MgCdTi2O6 (magnesium cadmium titanium oxide) (R3, No. 146) was studied in r²SCAN, where its V_zz at the Mg nucleus equals -0.03 ×10²¹ V/m², its asymmetry parameter η of the Mg EFG tensor equals 0.00, its magnitude of the Mg quadrupole coupling constant equals 0.147 MHz, its highest-frequency Mg NQR line equals 0.044 MHz, its V_zz at the Cd nucleus equals 5.77 ×10²¹ V/m² and its asymmetry parameter η of the Cd EFG tensor equals 0.00.
BaRhAsF (P4/nmm) was studied in r²SCAN, where its V_zz at the As nucleus equals -3.53 ×10²¹ V/m², its asymmetry parameter η of the As EFG tensor equals 0.00, its magnitude of the As quadrupole coupling constant equals 26.5 MHz, its highest-frequency As NQR line equals 13.3 MHz, its V_zz at the F nucleus equals 1.34 ×10²¹ V/m² and its asymmetry parameter η of the F EFG tensor equals 0.00.
Na2EuIO6 (P21/c, No. 14) was studied in r²SCAN, where its V_zz at the Na nucleus equals -0.71 ×10²¹ V/m², its asymmetry parameter η of the Na EFG tensor equals 0.20, its magnitude of the Na quadrupole coupling constant equals 1.78 MHz, its highest-frequency Na NQR line equals 0.896 MHz, its V_zz at the I nucleus equals 1.06 ×10²¹ V/m² and its asymmetry parameter η of the I EFG tensor equals 0.53.
Within r²SCAN, the Ti-Mn-Ag compound Ti2MnAg (P4/mmm, No. 123) is found to have a V_zz at the Ti nucleus of 1.04 ×10²¹ V/m², an asymmetry parameter η of the Ti EFG tensor of 0.00, a magnitude of the Ti quadrupole coupling constant of 6.19 MHz, a highest-frequency Ti NQR line of 1.33 MHz, a V_zz at the Mn nucleus of 2.76 ×10²¹ V/m² and an asymmetry parameter η of the Mn EFG tensor of 0.00.
Within r²SCAN, the Mg-Ni-In compound MgNi3In2 (Cmmm, No. 65) is found to have a V_zz at the Mg nucleus of -0.37 ×10²¹ V/m², an asymmetry parameter η of the Mg EFG tensor of 0.53, a magnitude of the Mg quadrupole coupling constant of 1.80 MHz, a highest-frequency Mg NQR line of 0.514 MHz, a V_zz at the In nucleus of 1.91 ×10²¹ V/m² and an asymmetry parameter η of the In EFG tensor of 0.11.
Within r²SCAN, the V-W-Mo compound VW3Mo4 (Pmmm, No. 47) is found to have a V_zz at the V nucleus of -0.15 ×10²¹ V/m², an asymmetry parameter η of the V EFG tensor of 0.35, a magnitude of the V quadrupole coupling constant of 0.187 MHz and a highest-frequency V NQR line of 0.040 MHz.
Ba2Pd2As (barium palladium arsenide) (C2/m, No. 12) was studied in r2SCAN+rVV10, where its V_zz at the As nucleus equals -11.2 ×10²¹ V/m², its asymmetry parameter η of the As EFG tensor equals 0.15, its magnitude of the As quadrupole coupling constant equals 84.5 MHz and its highest-frequency As NQR line equals 42.4 MHz.
kusachiite (copper bismuth oxide) was studied in r²SCAN, where its V_zz at the Bi nucleus equals -57.1 ×10²¹ V/m², its asymmetry parameter η of the Bi EFG tensor equals 0.42, its magnitude of the Bi quadrupole coupling constant equals 583 MHz, its highest-frequency Bi NQR line equals 95.7 MHz, its V_zz at the Cu nucleus equals -2.72 ×10²¹ V/m² and its asymmetry parameter η of the Cu EFG tensor equals 0.00.
CuAl2Si2O7F2 (Pnma, No. 62) was studied in r2SCAN+U, where its V_zz at the Cu nucleus equals -15.1 ×10²¹ V/m², its asymmetry parameter η of the Cu EFG tensor equals 0.08, its magnitude of the Cu quadrupole coupling constant equals 80.1 MHz, its highest-frequency Cu NQR line equals 40.1 MHz, its V_zz at the Al nucleus equals 0.67 ×10²¹ V/m² and its asymmetry parameter η of the Al EFG tensor equals 0.56.
Within r²SCAN, Zr2TiNi2Pd2As4 (Pm, No. 6) is found to have a V_zz at the Ti nucleus of -1.53 ×10²¹ V/m², an asymmetry parameter η of the Ti EFG tensor of 0.64, a magnitude of the Ti quadrupole coupling constant of 9.15 MHz and a highest-frequency Ti NQR line of 1.88 MHz.
Cu2ZnSnS4 (I-4) was studied in r²SCAN, where its V_zz at the S nucleus equals 10.6 ×10²¹ V/m², its asymmetry parameter η of the S EFG tensor equals 0.31, its magnitude of the S quadrupole coupling constant equals 17.8 MHz and its highest-frequency S NQR line equals 9.06 MHz.
Within r²SCAN, the Pt-Sn compound Pt4Sn (I4/m, No. 87) is found to have a V_zz at the Sn nucleus of 1.74 ×10²¹ V/m² and an asymmetry parameter η of the Sn EFG tensor of 0.00.
the Sc-Rh-In compound Sc4RhIn12 (Im-3m, No. 229) was studied in r²SCAN, where its V_zz at the Sc nucleus equals 1.68 ×10²¹ V/m², its asymmetry parameter η of the Sc EFG tensor equals 0.00, its magnitude of the Sc quadrupole coupling constant equals 8.93 MHz, its highest-frequency Sc NQR line equals 1.91 MHz and its V_zz at the Rh nucleus equals 0.00 ×10²¹ V/m².
Within r²SCAN, SrHfO3 (strontium hafnate) (R-3c, No. 167) is found to have a V_zz at the Sr nucleus of 4.90 ×10²¹ V/m², an asymmetry parameter η of the Sr EFG tensor of 0.00, a magnitude of the Sr quadrupole coupling constant of 36.1 MHz, a highest-frequency Sr NQR line of 6.02 MHz, a V_zz at the Hf nucleus of 4.61 ×10²¹ V/m² and an asymmetry parameter η of the Hf EFG tensor of 0.00.
the Zr-Ni-Au-Zn compound Zr3Ni2AuZn3 (P-62m, No. 189) was studied in r²SCAN, where its V_zz at the Zr nucleus equals 2.55 ×10²¹ V/m², its asymmetry parameter η of the Zr EFG tensor equals 0.27, its magnitude of the Zr quadrupole coupling constant equals 10.8 MHz, its highest-frequency Zr NQR line equals 3.21 MHz, its V_zz at the Ni nucleus equals 6.89 ×10²¹ V/m² and its asymmetry parameter η of the Ni EFG tensor equals 0.00.
SiO2 (silica) (P6322, No. 182) was studied in r²SCAN, where its V_zz at the Si nucleus equals -0.072 ×10²¹ V/m² and its asymmetry parameter η of the Si EFG tensor equals 0.00.
Within r²SCAN, the Ti-Nb-V compound TiNb3V8 (P3m1, No. 156) is found to have a V_zz at the Ti nucleus of 0.80 ×10²¹ V/m², an asymmetry parameter η of the Ti EFG tensor of 0.00, a magnitude of the Ti quadrupole coupling constant of 4.79 MHz and a highest-frequency Ti NQR line of 1.03 MHz.
Bi2PdIrO8 (bismuth palladium iridium oxide) (P2/m, No. 10) was studied in r²SCAN, where its V_zz at the Bi nucleus equals -8.40 ×10²¹ V/m², its magnitude of the Bi quadrupole coupling constant equals 85.8 MHz and its highest-frequency Bi NQR line equals 14.2 MHz.
Within r²SCAN, the Ca-Rh-Pd-In compound CaRhPd2In4 (R-3m, No. 166) is found to have a V_zz at the Ca nucleus of 0.65 ×10²¹ V/m², an asymmetry parameter η of the Ca EFG tensor of 0.00, a magnitude of the Ca quadrupole coupling constant of 0.645 MHz, a highest-frequency Ca NQR line of 0.138 MHz, a V_zz at the Pd nucleus of -0.49 ×10²¹ V/m² and an asymmetry parameter η of the Pd EFG tensor of 0.00.
Within r²SCAN, the Y-Pd-Ga compound Y3PdGa3 (C2/m, No. 12) is found to have a V_zz at the Pd nucleus of 6.45 ×10²¹ V/m², an asymmetry parameter η of the Pd EFG tensor of 0.47, a magnitude of the Pd quadrupole coupling constant of 103 MHz and a highest-frequency Pd NQR line of 29.7 MHz.
Within r²SCAN, Ba2TaVS6 (barium tantalum vanadium sulfide) (C2/m, No. 12) is found to have a V_zz at the V nucleus of 6.05 ×10²¹ V/m², an asymmetry parameter η of the V EFG tensor of 0.92, a magnitude of the V quadrupole coupling constant of 7.61 MHz and a highest-frequency V NQR line of 1.48 MHz.
Within r²SCAN, the Ti-Cu-Zn-In compound TiCuZnIn (Pmmm, No. 47) is found to have a V_zz at the Ti nucleus of -0.75 ×10²¹ V/m², an asymmetry parameter η of the Ti EFG tensor of 0.42, a magnitude of the Ti quadrupole coupling constant of 4.48 MHz, a highest-frequency Ti NQR line of 0.944 MHz, a V_zz at the Cu nucleus of 1.92 ×10²¹ V/m² and an asymmetry parameter η of the Cu EFG tensor of 0.36.
the W-Cr-Ga compound WCr4Ga (F-43m, No. 216) was studied in r²SCAN, where its V_zz at the W nucleus equals 0.00 ×10²¹ V/m², its V_zz at the Cr nucleus equals -4.97 ×10²¹ V/m², its asymmetry parameter η of the Cr EFG tensor equals 0.00, its magnitude of the Cr quadrupole coupling constant equals 18.0 MHz, its highest-frequency Cr NQR line equals 9.01 MHz and its V_zz at the Ga nucleus equals 0.00 ×10²¹ V/m².
the Mg-Ta-Al compound Mg2TaAl5 (I4/mmm, No. 139) was studied in r²SCAN, where its V_zz at the Mg nucleus equals -0.18 ×10²¹ V/m², its asymmetry parameter η of the Mg EFG tensor equals 0.00, its magnitude of the Mg quadrupole coupling constant equals 0.875 MHz, its highest-frequency Mg NQR line equals 0.262 MHz, its V_zz at the Ta nucleus equals -14.8 ×10²¹ V/m² and its asymmetry parameter η of the Ta EFG tensor equals 0.00.
Within r2SCAN+U, Li4MnFeO6 (lithium manganese iron oxide) (C2, No. 5) is found to have a V_zz at the Mn nucleus of -2.77 ×10²¹ V/m², an asymmetry parameter η of the Mn EFG tensor of 0.09, a magnitude of the Mn quadrupole coupling constant of 22.1 MHz, a highest-frequency Mn NQR line of 6.61 MHz, a V_zz at the Fe nucleus of 3.53 ×10²¹ V/m² and an asymmetry parameter η of the Fe EFG tensor of 0.04.
Within r2SCAN+rVV10, Rb2ZrTiS5 (rubidium zirconium titanium sulfide) (Cmc21, No. 36) is found to have a V_zz at the Zr nucleus of 5.66 ×10²¹ V/m², an asymmetry parameter η of the Zr EFG tensor of 0.70, a magnitude of the Zr quadrupole coupling constant of 24.1 MHz, a highest-frequency Zr NQR line of 6.70 MHz, a V_zz at the Ti nucleus of -3.34 ×10²¹ V/m² and an asymmetry parameter η of the Ti EFG tensor of 0.67.
Within r²SCAN, Cu2NiPS4 (I-4, No. 82) is found to have a V_zz at the Ni nucleus of -13.3 ×10²¹ V/m², an asymmetry parameter η of the Ni EFG tensor of 0.15, a magnitude of the Ni quadrupole coupling constant of 52.1 MHz, a highest-frequency Ni NQR line of 26.1 MHz, a V_zz at the P nucleus of -0.57 ×10²¹ V/m² and an asymmetry parameter η of the P EFG tensor of 0.06.
Within r²SCAN, CuMn4InSe8 (copper manganese indium selenide) (F-43m, No. 216) is found to have a V_zz at the Cu nucleus of 0.00 ×10²¹ V/m², a V_zz at the In nucleus of 0.00 ×10²¹ V/m², a V_zz at the Mn nucleus of 0.09 ×10²¹ V/m², an asymmetry parameter η of the Mn EFG tensor of 0.00, a magnitude of the Mn quadrupole coupling constant of 0.727 MHz and a highest-frequency Mn NQR line of 0.218 MHz.
Within r²SCAN, CaFe2AsP (I4mm) is found to have a V_zz at the Ca nucleus of 0.55 ×10²¹ V/m², an asymmetry parameter η of the Ca EFG tensor of 1, a magnitude of the Ca quadrupole coupling constant of 0.539 MHz, a highest-frequency Ca NQR line of 0.103 MHz, a V_zz at the Fe nucleus of 2.98 ×10²¹ V/m² and an asymmetry parameter η of the Fe EFG tensor of 0.77.
SmCr2B6 (samarium chromium boride) (Immm, No. 71) was studied in r²SCAN, where its V_zz at the Cr nucleus equals 3.88 ×10²¹ V/m², its asymmetry parameter η of the Cr EFG tensor equals 0.45, its magnitude of the Cr quadrupole coupling constant equals 14.1 MHz and its highest-frequency Cr NQR line equals 7.26 MHz.
Within r²SCAN, MgCoAl3 (Pnma) is found to have a V_zz at the Mg nucleus of 1.07 ×10²¹ V/m², an asymmetry parameter η of the Mg EFG tensor of 0.08, a magnitude of the Mg quadrupole coupling constant of 5.14 MHz, a highest-frequency Mg NQR line of 1.54 MHz, a V_zz at the Co nucleus of -1.73 ×10²¹ V/m² and an asymmetry parameter η of the Co EFG tensor of 0.93.
Zr3NiPt2ZnAl2 (Amm2, No. 38) was studied in r²SCAN, where its V_zz at the Ni nucleus equals 2.55 ×10²¹ V/m², its asymmetry parameter η of the Ni EFG tensor equals 0.53, its magnitude of the Ni quadrupole coupling constant equals 9.98 MHz, its highest-frequency Ni NQR line equals 5.22 MHz, its V_zz at the Zn nucleus equals 1.44 ×10²¹ V/m² and its asymmetry parameter η of the Zn EFG tensor equals 0.84.